DFT results

PBEsol+DMFT run on tetragonal Ni8P(101) in #139, 9.4 Å film finished: γ = 94.68 mJ/(mol K²)
PBEsol+DMFT run on orthorhombic MoO4W in #65 finished: γ = 5.316 mJ/(mol K²)